Simulation summary

orthorhombic Co1 Ni3 Ti4 (Pmma) was studied in r²SCAN, where its cell volume per atom equals 13.4 Å³/atom.